r2SCAN+U gives triclinic Ca3Fe2Re2O12 in P1 a magnetic moment of 0.00 μB per formula unit. HSE gives ScLaBiFeO6 in R3 (remark: another spin order may be lower) a magnetic moment of 5.0 μB per formula unit. r²SCAN gives hexagonal ScZrGaN in P63mc a magnetic moment of 0.00 μB per formula unit. r²SCAN gives tetragonal CoBe3 in I4/mmm (remark: the magnetic order is undecided) a magnetic moment of 0.46 μB per formula unit. r²SCAN gives tetragonal MnAl4 in I4/m a magnetic moment of 0.00 μB per formula unit. r²SCAN gives scheelite-type BaMoO4 in I41/a a magnetic moment of 0.00 μB per formula unit. r²SCAN gives rhombohedral MgCN2 in R-3m a magnetic moment of 0.00 μB per formula unit. r2SCAN+U+rVV10 gives cubic Co3O4 a magnetic moment of 0.00 μB per formula unit. r2SCAN+U+rVV10 predicts that Tl2CoCl4 in Pnma has a magnetic moment of 0.00 μB per formula unit. r²SCAN predicts that PuCoSi2 in P21/m has a magnetic moment of 0.00 μB per formula unit. r²SCAN gives monoclinic LaGaGe2O7 in P21/c a magnetic moment of 0.00 μB per formula unit. r2SCAN+D4 predicts that LiOH·H2O in Cmc21 has a magnetic moment of 0.00 μB per formula unit. r²SCAN gives monoclinic Mn2Pb3O8 in C2 (remark: another spin order may be lower) a magnetic moment of 3.99 μB per formula unit. r²SCAN gives rhombohedral Li5Pt2 in R-3m a magnetic moment of 0.00 μB per formula unit. AM05 gives cubic Fe2CoPb in F-43m (remark: another spin order may be lower) a magnetic moment of 5.64 μB per formula unit. revPBE predicts that orthorhombic Cd2MnO4 in Fmmm has a magnetic moment of 0.00 μB per formula unit. LDA predicts that hexagonal UNiSb in P63/mmc (remark: another spin order may be lower) has a magnetic moment of 1.67 μB per formula unit. r²SCAN predicts that rhombohedral MgAl2P2 in R-3m has a magnetic moment of 0.00 μB per formula unit. HSE gives Na8CaZnW2N8 in C2 a magnetic moment of 0.00 μB per formula unit. r²SCAN gives orthorhombic CsRbPbSnBi2 in P212121 a magnetic moment of 0.00 μB per formula unit. r2SCAN+D4 predicts that BiZrO4 in P-1 has a magnetic moment of 0.00 μB per formula unit. r2SCAN+rVV10 gives Sn2O3 in R-3 a magnetic moment of 0.00 μB per formula unit. r²SCAN predicts that tetragonal Rb2SrSb2O7 in I4/mmm has a magnetic moment of 0.00 μB per formula unit. GGA-PBEsol predicts that tetragonal BaPbMnZn2As2O2 in I4mm (remark: another spin order may be lower) has a magnetic moment of 4.43 μB per formula unit. r²SCAN predicts that tetragonal SmSF in P4/nmm (remark: 4f moments left out) has a magnetic moment of 0.00 μB per formula unit. r²SCAN predicts that HfTi2Al5 in I4/mmm has a magnetic moment of 0.00 μB per formula unit. r²SCAN predicts that KGd(CO3)F2 in Fddd (remark: the magnetic order is undecided) has a magnetic moment of 7.00 μB per formula unit. r²SCAN predicts that LiSc2Au in F-43m has a magnetic moment of 0.00 μB per formula unit. r²SCAN predicts that cubic Y3AgF10 in Fm-3m has a magnetic moment of 0.00 μB per formula unit. GGA-PBEsol gives tetragonal Ti8Mn2Co3Rh3 in I4/mmm (remark: doubtful; another spin order may be lower) a magnetic moment of 1.98 μB per formula unit. r2SCAN+rVV10 gives cubic Cs2LiAlCl6 in Fm-3m a magnetic moment of 0.00 μB per formula unit. r²SCAN gives ScTiCo2Si2 in P21/m a magnetic moment of 0.08 μB per formula unit.